Simulation summary

[MACE-MPA-0 (machine-learned potential)] VRbI₃ in P6₃/mmc (remark: not the ground state): unit cell volume (Z = 2) = 403.9 Å³, volume per atom = 40.39 Å³
[r²SCAN+U] Mn₂CuSrO₅ in P2₁2₁2₁: unit cell volume (Z = 4) = 418.3 Å³, volume per atom = 11.62 Å³
[r2SCAN] MoK₃O₄F in R3m: unit cell volume (hexagonal axes) = 490.3 Å³, number of atoms in the cell = 27
[r²SCAN+rVV10] AlCuSiTe₄ in I4̄: unit cell volume = 399.0 Å³, number of formula units Z = 2
[PBEsol] V₂KO₅ in Pmmn: unit cell volume = 228.7 Å³, number of formula units Z = 2, volume per atom = 14.29 Å³
[r2SCAN] Au₂Ti in I4/mmm: unit cell volume (6 atoms) = 101.3 Å³, volume per atom = 16.89 Å³
[r2SCAN] rock-salt TiN: unit cell volume = 76.27 Å³, number of formula units Z = 4
[r²SCAN+rVV10] Bi₁₃O₂₀ in R3: unit cell volume (hexagonal axes) = 3208 Å³, number of atoms in the cell = 198
[r2SCAN] V₄MnS₈ in F4̄3m: unit cell volume (Z = 4) = 950.0 Å³
[PET-OMAD-S (machine-learned potential)] Ta₂Sr₂O₇ in C2/m: unit cell volume (22 atoms) = 387.4 Å³
[PBEsol] Cu2InGaSe4 in I-42m: unit cell volume (16 atoms) = 363.6 Å³, volume per atom = 22.73 Å³
[PBE] TaMgLi₃O₅ in P1̄: unit cell volume = 193.6 Å³, number of atoms in the cell = 20, volume per atom = 9.680 Å³
[r2SCAN] Co₉Th₅Si₁₁ in I4̄: unit cell volume (50 atoms) = 787.5 Å³
[r2SCAN] LiNa₃K₂Cs₂Te₄ in Fmm2: unit cell volume = 1781 Å³, number of formula units Z = 4
[PET-OMat-S+D3(BJ) (machine-learned potential)] TiZnCu₂S₂Se₂ in Fmm2: unit cell volume (32 atoms) = 638.0 Å³, volume per atom = 19.94 Å³
[PBEsol] tetragonal HfO₂: unit cell volume (Z = 2) = 65.37 Å³, volume per atom = 10.90 Å³
[LDA] Al₈Mn₄Zr in I4/mmm: unit cell volume = 350.5 Å³, number of atoms in the cell = 26, volume per atom = 13.48 Å³
[HSE06] MgSi₂O₅ in Cmcm: unit cell volume (Z = 4) = 302.5 Å³, volume per atom = 9.454 Å³
[r2SCAN] IrRh₃Sr₂As₄ in P4̄m2: unit cell volume = 186.9 Å³, number of formula units Z = 1, volume per atom = 18.69 Å³
[PBEsol] In₆Se₇ in P2₁/m: unit cell volume = 657.7 Å³, number of atoms in the cell = 26
[vdW-DF-C09] SrLi₂AsP in I4mm: unit cell volume = 192.5 Å³, number of atoms in the cell = 10
[r2SCAN] Ni₂YC₂ in Pmc2₁: unit cell volume = 250.0 Å³, number of atoms in the cell = 20
[GFN1-xTB (tight binding)] In3Ga3Al2N8 in Pm: unit cell volume = 227.2 Å³, number of formula units Z = 1, volume per atom = 14.20 Å³
[PBEsol] PtCo₃ in Pm3̄m: unit cell volume = 46.92 Å³, number of atoms in the cell = 4, volume per atom = 11.73 Å³